CoPtF6 in R-3 was studied in DFT (r2SCAN), where its largest spin moment on one atom equals 2.689 μB. NdO2 in C2/m was studied in HISS, where its largest spin moment on one atom equals 2.889 μB.